Calculated properties

Calculations on NaAuBi [P-6m2] with DFT (LDA) yield a magnetic moment of 0.00 μB per formula unit.

With r2SCAN+U, we obtain for Bi2FeHfO6 [P21/c] a magnetic moment of 0.00 μB per formula unit.

With DFT (r2SCAN), we obtain for Dy2NiAs2 [R-3m] (remark: 4f moments left out) a magnetic moment of 0.00 μB per formula unit.

Calculations on MoO(SO4) [P4/n] with r2SCAN+U (remark: the magnetic order is undecided) yield a magnetic moment of 0.00 μB per formula unit.

With DFT (r2SCAN), we obtain for Ca3Ni8Pt [R-3m] a magnetic moment of 3.18 μB per formula unit.

Calculations on CoSc2SnO6 [P-6m2] with DFT (PBE) (remark: another spin order may be lower) yield a magnetic moment of 3.31 μB per formula unit.

Calculations on WNi2 [Immm] with DFT (r2SCAN) yield a magnetic moment of 0.00 μB per formula unit.

With DFT (r2SCAN), we obtain for CaMg11Pd [C2/m] a magnetic moment of 0.00 μB per formula unit.

Calculations on CdI2-type CaI2 [P-3m1] with DFT (r2SCAN) yield a magnetic moment of 0.00 μB per formula unit.

Calculations on CeThN2 [R-3m] with DFT (r2SCAN) (remark: the magnetic order is undecided) yield a magnetic moment of 0.00 μB per formula unit.

Calculations on Rb2PaTiTe6 [Fm-3m] with r2SCAN+rVV10 yield a magnetic moment of 0.00 μB per formula unit.

Calculations on HgTl5Te2 [I4/mcm] with DFT (r2SCAN) yield a magnetic moment of 0.00 μB per formula unit.

With Hartree-Fock, we obtain for Rb2MnSnS4 [I-42m] a magnetic moment of 0.00 μB per formula unit.

With DFT (r2SCAN), we obtain for Y2NiIn [Cmcm] a magnetic moment of 0.00 μB per formula unit.

Calculations on MnRuP4 [P2/m] with MS-PBEl (remark: another spin order may be lower) yield a magnetic moment of 1.00 μB per formula unit.

With DFT (r2SCAN), we obtain for Cd2Pb3 [I4/mmm] a magnetic moment of 0.00 μB per formula unit.

With hybrid DFT (HSE06), we obtain for LiCuThSe3 [Cmcm] a magnetic moment of 0.00 μB per formula unit.

With r2SCANh, we obtain for ZrTi8Si15O48 [P1] a magnetic moment of 0.00 μB per formula unit.

Calculations on Y5Rh2Ga [I4/mcm] with DFT (r2SCAN) yield a magnetic moment of 0.6 μB per formula unit.

With vdW-DF-cx, we obtain for TiVPtSe6 [Cm] (remark: another spin order may be lower) a magnetic moment of 1.02 μB per formula unit.

With r2SCAN+D3, we obtain for YFe3 [R-3m] a magnetic moment of 6.42 μB per formula unit.

With r2SCAN+U, we obtain for Li2Fe3Mo3O8 [C2/m] (remark: the magnetic order is undecided) a magnetic moment of 0.00 μB per formula unit.

Calculations on MgH2 [Pn-3m] with DFT (r2SCAN) yield a magnetic moment of 0.00 μB per formula unit.

With DFT (r2SCAN), we obtain for Ti3AlN [Cmcm] a magnetic moment of 0.00 μB per formula unit.

Calculations on Ni2SiO5 [P21/c] with r2SCAN+U yield a magnetic moment of 2.0 μB per formula unit.

Calculations on CaCo2C2O7 [R32] with DFT (r2SCAN) yield a magnetic moment of 0.00 μB per formula unit.

Calculations on Fe5Si2Ge [I4/mmm] with DFT (LDA) (remark: another spin order may be lower) yield a magnetic moment of 3.58 μB per formula unit.

With DFT (LDA), we obtain for Mn2CoGe [F-43m] (remark: doubtful) a magnetic moment of 3.03 μB per formula unit.

Calculations on EuTaN2 [R-3m] with DFT (r2SCAN) (remark: the magnetic order is undecided) yield a magnetic moment of 0.00 μB per formula unit.

With r2SCAN+rVV10, we obtain for BaAuBi [P4/nmm] a magnetic moment of 0.00 μB per formula unit.

With DFT (r2SCAN), we obtain for Na4Hg3Ge [R-3m] a magnetic moment of 0.00 μB per formula unit.

Calculations on CuCrF6 [P-1] with r2SCAN+U yield a magnetic moment of 1.00 μB per formula unit.